DFT results

Task: estimate the HSE06 result for MnAg2F6 (P-3).
Answer: maximum absolute site-projected moment within Mn spheres 2.59 μB

Task: estimate the HSE06 result for FeCdAgF6 (P4_2nm).
Answer: maximum absolute site-projected moment within Fe spheres 4.12 μB

Q: What does HSE06 give for KCo3FeP3O12 (Pnnm)?
A: The maximum absolute site-projected moment within Fe spheres is 3.44 μB and the maximum absolute site-projected moment within Co spheres is 2.63 μB.

Task: estimate the HSE06 result for Ba5Sb3O (I4/mcm).
Answer: maximum absolute site-projected moment within Sb spheres 0.22 μB

Q: What does HSE06 give for MoBaCsF6 (Imma)?
A: The maximum absolute site-projected moment within Mo spheres is 1.72 μB.

Measurements on MnO2H2 (P-3m1) find an ordered moment of 4.9 μB (trigonal, for Mn, 4.2 K).
Task: estimate the HSE06 result for pyrochroite MnO2H2 (P-3m1).
Answer: maximum absolute site-projected moment within Mn spheres 4.30 μB

Q: What does HSE06 give for CdSnVF6 (P-31c)?
A: The maximum absolute site-projected moment within V spheres is 2.29 μB.

Q: What does HSE06 give for UInTlCl6 (P-31c)?
A: The maximum absolute site-projected moment within U spheres is 1.88 μB.